First-principles data

Q: What does HSE06 give for Al2CuAsSe2 (space group No. 119)?
A: The unit cell volume (12 atoms) is 267.1 Å³.

Q: What does PET-OMAD-S (machine-learned potential) give for SnMoO4 (space group No. 198)?
A: The unit cell volume is 390.7 Å³ and the number of formula units Z is 4.

Q: What does PET-OMAD-S+D3(BJ) (machine-learned potential) give for cristobalite-type AlPO4 (space group I-4)?
A: The unit cell volume is 178.4 Å³ and the number of formula units Z is 2.

Task: estimate the rev-vdW-DF2 result for 2H-WSe2 (space group P63/mmc).
Answer: unit cell volume (Z = 2) 123.7 Å³ and volume per atom 20.61 Å³

Task: estimate the vdW-DF-cx result for Cu4AgNi (space group No. 166) (remark: doubtful: it relaxed to a cell whose proportions differ from the given one's by over 8%).
Answer: unit cell volume (hexagonal axes, 18 atoms) 262.1 Å³

Q: What does MACE-MPA-0 (machine-learned potential) give for LiSbSe2 (space group Pmmn)?
A: The unit cell volume (Z = 2) is 190.4 Å³ and the volume per atom is 23.79 Å³.

Q: What does PBEsol give for CuCdSb2 (space group No. 38)?
A: The unit cell volume (Z = 2) is 193.2 Å³.

Task: estimate the HSE06 result for gamma-germanium nitride (space group No. 227).
Answer: unit cell volume (56 atoms) 548.6 Å³ and volume per atom 9.797 Å³